First-principles data

| crystal | symmetry | system | functional | maximum first-shell bond length around silicon [Å] | average Poisson strain [%] |
|---|---|---|---|---|---|
| Fe₂Co₄Si₃Ge | Pmm2, orthorhombic | +1% [001] uniaxial strain | GGA-PBEsol | 2.552 | -0.251 |